Computed values

BiGa₂P in No. 122
functional: HSE
phonon thermal conductivity along a at 300 K from the BTE with HSE06 force constants: 12.97 W/m·K
lattice thermal conductivity along the b axis at 300 K from the Boltzmann transport equation with HSE06: 12.97 W/m·K
lattice part of the thermal conductivity parallel to c at 300 K (Boltzmann transport theory, HSE06 hybrid DFT): 10.51 W/m·K
HSE06 BTE mean free path Λ50 at 50% thermal conductivity accumulation at 300 K: 228.6 nm
average isotopically pure lattice thermal conductivity at 300 K (BTE, HSE06): 12.30 W/m·K
Γ_4ph/Γ_total of heat-carrying phonons (HSE06, 300 K): 12 %

As₂BeK₄ in No. 166
functional: HSE
phonon thermal conductivity along a at 300 K from the BTE with HSE06 force constants: 1.17 W/m·K
lattice thermal conductivity along the b axis at 300 K from the Boltzmann transport equation with HSE06: 1.17 W/m·K
lattice part of the thermal conductivity parallel to c at 300 K (Boltzmann transport theory, HSE06 hybrid DFT): 0.95 W/m·K
HSE06 BTE mean free path Λ50 at 50% thermal conductivity accumulation at 300 K: 9.9 nm
average isotopically pure lattice thermal conductivity at 300 K (BTE, HSE06): 1.10 W/m·K
four-phonon scattering rate normalized to the total rate for heat-carrying phonons at 300 K (BTE at the HSE06 level): 15.2 %